{"formula": "B2 NiAl", "observed": "bulk modulus 166 GPa", "xc": "vdW-DF3-opt2", "bulk modulus [GPa]": 167}
{"formula": "SrYMg2Au4", "sg": "R-3m", "xc": "r2SCAN meta-GGA", "bulk modulus [GPa]": 61}
{"formula": "BaCaSr4In2O2", "sg": "I4/mmm, No. 139", "xc": "MACE-MPA-0 (machine-learned potential)", "bulk modulus [GPa]": 39}
{"formula": "Lu4C3", "sg": "I-43d", "xc": "DFT (PBEsol)", "bulk modulus [GPa]": 104}
{"formula": "MgV47N24", "sg": "Cm, No. 8", "xc": "r2SCAN meta-GGA", "bulk modulus [GPa]": 281}
{"formula": "AgCd2AlS4", "sg": "I-42m, No. 121", "xc": "r2SCAN meta-GGA", "bulk modulus [GPa]": 64}
{"formula": "kesterite-type Cu2ZnGeS4", "xc": "r2SCAN meta-GGA", "bulk modulus [GPa]": 83}
{"formula": "SrMg2Ga2N4", "sg": "Cm, No. 8", "xc": "r2SCAN meta-GGA", "bulk modulus [GPa]": 129}
{"formula": "AgZn5", "sg": "P-62m", "xc": "DFT (PBEsol)", "bulk modulus [GPa]": 104}
{"formula": "Hf2WIn", "sg": "P4/mmm, No. 123", "xc": "AM05", "bulk modulus [GPa]": 142}
{"formula": "AgMn2InS4", "sg": "I-42m, No. 121", "xc": "r2SCAN meta-GGA", "bulk modulus [GPa]": 60}
{"formula": "WRh3", "sg": "I4/mmm, No. 139", "xc": "DFT (PBEsol)", "bulk modulus [GPa]": 317}
{"formula": "Y3Mn2Ni7", "sg": "R-3m", "xc": "r2SCAN meta-GGA", "bulk modulus [GPa]": 125}
{"formula": "Tb2(CN2)3", "sg": "R-3c, No. 167", "xc": "r2SCAN meta-GGA", "bulk modulus [GPa]": 83}
{"formula": "La2SnTe", "sg": "I41/amd, No. 141", "xc": "r2SCAN meta-GGA", "bulk modulus [GPa]": 51}
{"formula": "SrPdAl9", "sg": "P63/mmc, No. 194", "xc": "r2SCAN meta-GGA", "bulk modulus [GPa]": 78}
{"formula": "olivine Fe2GeS4", "xc": "r2SCAN meta-GGA", "bulk modulus [GPa]": 67}
{"formula": "Ca3Sc8In3S16", "sg": "R-3m, No. 166", "xc": "r2SCAN meta-GGA", "bulk modulus [GPa]": 51}
{"formula": "CaMgIrSn", "sg": "Cmc21, No. 36", "xc": "r2SCAN meta-GGA", "bulk modulus [GPa]": 69}
{"formula": "SrHo2O4", "sg": "Pnma, No. 62", "xc": "r2SCAN+rVV10", "bulk modulus [GPa]": 129}
{"formula": "TaCuAl2", "sg": "P4/mmm", "xc": "DFT (PBEsol)", "bulk modulus [GPa]": 153}
{"formula": "Cd3SnSeTe3", "sg": "P4/mmm", "xc": "PET-OMAD-S (machine-learned potential)", "bulk modulus [GPa]": 52}
{"formula": "MgCdSe2", "sg": "P-4m2", "xc": "DFT (PBEsol)", "bulk modulus [GPa]": 50}
{"formula": "Pd6As", "sg": "P4/mmm, No. 123", "xc": "r2SCAN meta-GGA", "bulk modulus [GPa]": 169}
{"formula": "WRu3", "sg": "Pmmn, No. 59", "xc": "r2SCAN meta-GGA", "bulk modulus [GPa]": 333}
{"formula": "BaInGa2Ge", "sg": "Imm2, No. 44", "xc": "r2SCAN meta-GGA", "bulk modulus [GPa]": 50}
{"formula": "Sr4Ni2O7", "sg": "P21/c, No. 14", "xc": "r2SCAN+U", "bulk modulus [GPa]": 111}
{"formula": "WO3", "sg": "P4/nmm, No. 129", "observed": "WO3 (P21/c): bulk modulus 27 GPa", "xc": "r2SCAN+rVV10", "bulk modulus [GPa]": 176}
{"formula": "YBi2InO6", "sg": "P21/c", "xc": "r2SCAN meta-GGA", "bulk modulus [GPa]": 135}
{"formula": "Ba2SiS4", "sg": "P21/m, No. 11", "xc": "SevenNet-l3i5 (machine-learned potential)", "bulk modulus [GPa]": 22}
{"formula": "Li7Pb2", "sg": "P-3m1, No. 164", "xc": "r2SCAN meta-GGA", "bulk modulus [GPa]": 26}
{"formula": "La5IrGa2", "sg": "Pbam, No. 55", "xc": "r2SCAN meta-GGA", "bulk modulus [GPa]": 48}